Computed values

Ag2HgSiTe3Se in Cm, electrons / r2SCAN with spin–orbit coupling (remark: The undoped crystal's own electrons and holes change the coefficient by 10 μV/K or more up to 10¹⁸ per cm³ at 600 K and up to 10¹⁹ at 900 K, and the second set's often at heavier doping and lower temperature too. Those values hang on the gap, and on giving electrons and holes the same relaxation time. r2SCAN usually makes a gap too narrow. HSE06 gives these bands a gap of 0.83 eV) / highest power factor over relaxation time (with a coefficient of at least 100 microvolt per K, 300 K): 6.1 ×10¹⁰ W/(m K² s)
Na3RhCl6 in P-31c, holes / HSE06 with spin–orbit coupling (remark: The holes are so heavy that they may hop rather than move in bands, which the calculation assumes) / highest power factor over relaxation time (300 K): 4.9 ×10¹⁰ W/(m K² s) / highest power factor over relaxation time (600 K): 4.5 ×10¹⁰ W/(m K² s) / highest power factor over relaxation time (900 K): 4.7 ×10¹⁰ W/(m K² s)